Calculated properties

## ThRu4B4 [I41/acd]
r2SCAN results
interband ε2 at 0.5 eV: 15
interband ε2 at 0.75 eV: 22
interband ε2 at 1 eV: 32
interband ε2 at 1.25 eV: 34
interband ε2 at 1.5 eV: 35
interband ε2 at 2 eV: 31

## HfTaRu2 [Fm-3m]
r2SCAN results
interband ε2 at 3 eV: 23
interband ε2 at 5 eV: 13

## Sc2HfCu4Si4 [Immm]
r2SCAN results
interband ε2 at 0.5 eV: 35
interband ε2 at 0.75 eV: 25
interband ε2 at 1 eV: 22
interband ε2 at 1.25 eV: 25
interband ε2 at 1.5 eV: 20
interband ε2 at 2 eV: 19

## LaIn2Bi [P4/mmm]
r²SCAN+rVV10 results
interband ε2 at 3 eV: 12
interband ε2 at 5 eV: 6.6

## La3Ag3In8 [Immm]
r2SCAN results
interband ε2 at 3 eV: 16
interband ε2 at 5 eV: 5.7

## V2MnNi9 [P4/mmm]
r2SCAN results
interband ε2 at 3 eV: 18
interband ε2 at 5 eV: 6.2

## Ca3Pd8Ga [R3m]
r2SCAN results
interband ε2 at 0.5 eV: 53
interband ε2 at 0.75 eV: 54
interband ε2 at 1 eV: 46
interband ε2 at 1.25 eV: 38
interband ε2 at 1.5 eV: 30
interband ε2 at 2 eV: 17

## Sr2Au4ZnIn3 [P-4m2]
r2SCAN results
interband ε2 at 3 eV: 5.5
interband ε2 at 5 eV: 5.2

## SrTiAsF [P4/nmm]
r2SCAN results
interband ε2 at 3 eV: 5.2
interband ε2 at 5 eV: 6.2

## PdCuGe [C2/m]
r2SCAN results
interband ε2 at 0.5 eV: 63
interband ε2 at 0.75 eV: 46
interband ε2 at 1 eV: 45
interband ε2 at 1.25 eV: 39
interband ε2 at 1.5 eV: 28
interband ε2 at 2 eV: 20

## La2Ni2GeSi [P4mm]
r2SCAN results
interband ε2 at 0.5 eV: 29
interband ε2 at 0.75 eV: 25
interband ε2 at 1 eV: 27
interband ε2 at 1.25 eV: 23
interband ε2 at 1.5 eV: 18
interband ε2 at 2 eV: 16

## Ti4AlGeC2 [P-6m2]
r2SCAN results
interband ε2 at 3 eV: 14
interband ε2 at 5 eV: 11

## Ti4MoGa3 [I4/mmm]
r2SCAN results
interband ε2 at 0.5 eV: 34
interband ε2 at 0.75 eV: 35
interband ε2 at 1 eV: 25
interband ε2 at 1.25 eV: 22
interband ε2 at 1.5 eV: 28
interband ε2 at 2 eV: 28

## Sc5Pd2Al4 [Pbam]
r2SCAN results
interband ε2 at 3 eV: 12
interband ε2 at 5 eV: 8.5

## FeB-type YbAg
r2SCAN results
interband ε2 at 3 eV: 5.1
interband ε2 at 5 eV: 2.9

## Nb2CuIn [P4/mmm]
r2SCAN results
interband ε2 at 0.5 eV: 41
interband ε2 at 0.75 eV: 28
interband ε2 at 1 eV: 26
interband ε2 at 1.25 eV: 22
interband ε2 at 1.5 eV: 20
interband ε2 at 2 eV: 17